DFT results

Q: What does r2SCAN meta-GGA give for BeHf in Pm-3m?
A: The total spin moment is 0.00 μB/formula unit.

Q: What does r2SCAN+U give for CeAgRb2F6 in Fm-3m (remark: the magnetic order is undecided)?
A: The net moment per formula unit is 1.0 μB.

Q: What does r2SCAN meta-GGA give for CaCo2P2 in I4/mmm?
A: The magnetic moment is 1.41 μB/formula unit.

Q: What does rev-vdW-DF2 give for WSi4As2P4 in P2_1/m?
A: The net magnetisation is 0.00 μB per formula unit.

Task: estimate the rSCAN result for CuNa2F4 in P2_1/c.
Answer: magnetic moment per formula unit 1.00 μB

Q: What does r2SCAN+U give for honeycomb-ordered Ni2Na3SbO6?
A: The magnetic moment is 0.00 μB per formula unit.

Task: estimate the HSE06 hybrid DFT result for V3(BO3)2 in R-3.
Answer: net moment 0.00 μB/formula unit

Q: What does r2SCAN meta-GGA give for θ-aluminum fluoride?
A: The total spin moment per formula unit is 0.00 μB.

Task: estimate the HSE06 hybrid DFT result for cotunnite PbCl2 in Pnma.
Answer: magnetic moment per formula unit 0.00 μB

Q: What does r2SCAN+rVV10 give for PaScRu2 in Fm-3m?
A: The magnetic moment is 0.00 μB/formula unit.

Q: What does r2SCAN meta-GGA give for NiNdGe2 in Cmcm (remark: 4f moments left out)?
A: The magnetic moment is 0.00 μB/formula unit.

Task: estimate the r2SCAN meta-GGA result for MnFeCo2P2 in Pmn21.
Answer: net magnetisation 5.26 μB per formula unit

Q: What does r2SCAN meta-GGA give for Ni6Yb3Si2 in Im-3m?
A: The net magnetisation is 0.00 μB per formula unit.

Task: estimate the r2SCAN meta-GGA result for double perovskite OsYSr2O6.
Answer: magnetic moment per formula unit 0.00 μB

Task: estimate the vdW-DF-cx result for ThPb2O4 in I4/mmm.
Answer: net moment per formula unit 0.00 μB

Task: estimate the r2SCAN+rVV10 result for KIn3S4 in Cm.
Answer: magnetic moment per formula unit 0.00 μB